Computed values

Compound; Space group; Theory; PBEsol-1/2 lowest direct band gap minus fundamental band gap [eV]
HgMg2Se3; Cc, No. 9; PBEsol-1/2; 0.00